Simulation summary

According to DFT (r2SCAN), Ca2BiGaO6 (P21/c) has a computed smallest direct band-gap energy E_g,dir of 2.03 eV and a computed energy gap including spin-orbit interaction of 1.93 eV.

At the r2SCAN+U+rVV10 level, Bi2CoO5 (P21/c) shows a computed smallest direct band-gap energy E_g,dir of 1.05 eV.

At the hybrid DFT (HSE06) level, benitoite-type KCaP3O9 shows a computed smallest direct band-gap energy E_g,dir of 7.21 eV.

According to G0W0@r2SCAN, Li2MoO3(TeO3) (P21/c) (on the r2SCAN structure) has a computed smallest direct band-gap energy E_g,dir of 5.28 eV.

At the r2SCAN+rVV10 level, CsAgBr2 (P4/nmm) shows a computed smallest direct band-gap energy E_g,dir of 2.85 eV.

At the hybrid DFT (HSE06) level, zircon-type EuVO4 (with r2SCAN cell and atomic positions) shows a computed smallest direct band-gap energy E_g,dir of 3.43 eV.

According to hybrid DFT (HSE06), CsRbNaSb (P-3m1) has a computed smallest direct band-gap energy E_g,dir of 0.98 eV, a computed energy gap including spin-orbit interaction of 0.80 eV and a computed lowest direct bandgap including spin-orbit interaction of 0.80 eV.

At the r2SCAN+rVV10 level, C8H20N2O10 (P21/c) shows a computed smallest direct band-gap energy E_g,dir of 4.24 eV.

According to hybrid DFT (HSE06), KAg5Cl6 (C2/m) has a computed smallest direct band-gap energy E_g,dir of 2.97 eV and a computed energy gap including spin-orbit interaction of 2.92 eV.

According to hybrid DFT (HSE06), Rb2Zn(SO4)2·6H2O (P21/c) has a computed smallest direct band-gap energy E_g,dir of 6.85 eV and a computed energy gap including spin-orbit interaction of 6.84 eV.

According to GW (G0W0@r2SCAN), Be2C (Fm-3m) has a computed smallest direct band-gap energy E_g,dir of 5.56 eV, a quasiparticle weight at the valence band maximum of 0.81 and a QP weight at the CBM of 0.83.

According to r2SCAN+U, tetragonal MgMn2O4 has a computed smallest direct band-gap energy E_g,dir of 1.75 eV.